Simulation summary

amorphous SiO2, Cr on Si's site, mean over sites | HSE06 hybrid DFT (remark: this method missed its lab check; a learned potential made the glass; HSE06 spreads holes too much in silica) | ε_vert(+2→+1) − E_VBM: 0.69 eV | unrelaxed charge transition level, energy below E_CBM, +2 → +1 in the +2 geometry: 6.80 eV | ε_vert(+1→0) − E_VBM: 2.65 eV | unrelaxed charge transition level, energy below E_CBM, +1 → 0 in the +1 geometry: 4.84 eV | ε_vert(0→+1) − E_VBM: 0.32 eV | unrelaxed charge transition level, energy below E_CBM, 0 → +1 in the 0 geometry: 7.17 eV
amorphous lanthanum-aluminum-oxygen (20 at.% La, 20 at.% Al and 60 at.% O), Zr_La defect, averaged over sites | HSE06 hybrid DFT (remark: this method missed its lab check; a learned potential made the glass) | ε_vert(0→+1) − E_VBM: 2.91 eV | unrelaxed charge transition level, energy below E_CBM, 0 → +1 in the 0 geometry: 2.37 eV | ε_vert(-1→0) − E_VBM: 3.31 eV | unrelaxed charge transition level, energy below E_CBM, -1 → 0 in the -1 geometry: 1.97 eV